DFT results

rhombohedral Ba2ZnGa (space group R3m); r2SCAN+rVV10; number of interstitial electrons per formula unit: 0.18
monoclinic C2H6Zn (space group P21/c); HSE06; calculated electronic band gap: 5.48 eV
rhombohedral Cu6Zn (space group R-3); r²SCAN (remark: metallic, and in good metals electrons carry most of the heat); κe (Wiedemann–Franz, 300 K): 320 W/mK; K/G: 2.87; longitudinal sound velocity: 5.01 km/s; S-wave velocity VS: 2.45 km/s; average sound velocity: 2.75 km/s; characteristic Debye temperature Θ: 360 K; κL,min: 1.1 W/mK
tetragonal Ba2SrBN3 (space group P4/mmm), (101) face, outermost layer a half layer of Sr, subsurface Ba, from the bulk band edges; r²SCAN (remark: The ionisation energy lies outside the usual range, so it may be wrong); surface ionisation energy: 1.21 eV
K2CoTiS4 (space group Fddd); r2SCAN+rVV10; me*: 2.20 m_0
2H-MoS2 (space group P63/mmc), electrons; r2SCAN+SOC (remark: The undoped crystal's own electrons and holes change the coefficient by 10 μV/K or more up to 10¹⁸ per cm³ at 900 K, and the second set's often at heavier doping and lower temperature too. Those values hang on the gap, and on giving electrons and holes the same relaxation time. r2SCAN usually makes a gap too narrow. HSE06 gives these bands a gap of 1.46 eV); S at carrier concentration 1e+18 cm⁻³ and T = 600 K: -734 μV/K; S at carrier concentration 1e+19 cm⁻³ and T = 600 K: -536 μV/K; S at carrier concentration 1e+20 cm⁻³ and T = 600 K: -339 μV/K; S at carrier concentration 1e+21 cm⁻³ and T = 600 K: -152 μV/K
orthorhombic ScIn2S4 (space group Imma), neutral vacant In site (Va_In) (4-fold site), 28-atom cell; HSE03; density of states within about 0.4 eV of the Fermi energy: 0.167 states/eV per atom
orthorhombic Sc3Mg2Cu2 (space group Cmmm); r²SCAN; shear modulus of elasticity: 21.3 GPa; modulus of elasticity: 57.3 GPa; lateral contraction ratio ν: 0.34; crystallographic density Dx: 3.69 g/cm³; bulk modulus (K): 59.2 GPa; universal anisotropic index: 4.4